Calculated properties

Within r²SCAN, Ni7Hf3Si4 (C2/m, monoclinic) is found to have an absorptive part of the interband relative permittivity at 3 eV of 14 and an absorptive part of the interband relative permittivity at 5 eV of 9.5.
Within r²SCAN+rVV10, RhSr2As (P21/m, monoclinic) is found to have an absorptive part of the interband relative permittivity at 0.5 eV of 11, an absorptive part of the interband relative permittivity at 0.75 eV of 8.5, an absorptive part of the interband relative permittivity at 1 eV of 5.8, an absorptive part of the interband relative permittivity at 1.25 eV of 9.2, an absorptive part of the interband relative permittivity at 1.5 eV of 18 and an absorptive part of the interband relative permittivity at 2 eV of 12.